Simulation summary

At the r2SCAN level, TiTaWIr (space group No. 216) shows an E_above_hull of 38 meV atom⁻¹, a cohesive energy (E_coh) of 7.45 eV atom⁻¹, an electronic density of states at the Fermi level N(EF) of 0.21 per eV per atom, a Sommerfeld constant without mass enhancement of 1.92 mJ/(mol K²), a ρ_calc of 15.91 g/cm3 and an E_form (SOC) of -0.520 eV atom⁻¹. At the r2SCAN level, Ba6RhAgAu2 (space group No. 146) shows an E_above_hull of 39 meV atom⁻¹, a cohesive energy (E_coh) of 3.16 eV atom⁻¹, an electronic density of states at the Fermi level N(EF) of 0.55 per eV per atom, a Sommerfeld constant without mass enhancement of 12.9 mJ/(mol K²), a ρ_calc of 5.57 g/cm3 and an E_form (SOC) of -0.416 eV atom⁻¹.